DFT results

[r2SCAN] SrV2As2 in I4/mmm: cohesive energy = 4.19 eV/atom
[r2SCAN] PaAu2In in Fm-3m: cohesive energy = 4.38 eV/atom
[r2SCAN] ScFeSi in P4/nmm: cohesive energy = 5.00 eV/atom